Computed values

Crystal & Space group & Functional & Theoretical 1L band gap [eV] \\
\hline
rhombohedral aluminium monoselenide (AlSe) & R$\bar{3}$m, rhombohedral & HSE & 2.83 \\
AuGaI2Br2 & P1 & HSE & 3.95 \\